DFT results

Formula & Symmetry & Method & Remark & Total magnetic moment [μB per formula unit] \\
\hline
NaFe2Al2H12 & P-4m2 & r2SCAN & - & 3.00 \\
MgCs$_2$I$_2$Br$_2$ & I4/mmm, No. 139 & r²SCAN+rVV10 & - & 0.00 \\
CuAu-type PtNi & - & WC & - & 0.90 \\
GaNiFe$_2$ inverse Heusler alloy & - & r2SCAN & - & 5.33 \\
Co$_4$MnP & P4/nmm, No. 129 & r2SCAN & - & 9.79 \\
Mg3Pd3GeSb2 & P3m1 & r2SCAN & - & 0.00 \\
V5Si2C & I4/mcm & PBE & - & 0.00 \\
Pd$_3$NiCo$_2$Fe$_6$ & C2/m, No. 12 & LDA & another spin order may be lower & 20.43 \\
Zn$_5$Ca & P6/mmm, No. 191 & r2SCAN & - & 0.00 \\
Pd$_3$LaO$_4$ & Pm-3n, No. 223 & r2SCAN & - & 0.00 \\
ZnPd$_2$Ni & Fm-3m, No. 225 & r2SCAN & - & 0.00 \\
Sn$_8$Cu$_7$Cs & P-3m1, No. 164 & r²SCAN+rVV10 & - & 0.00 \\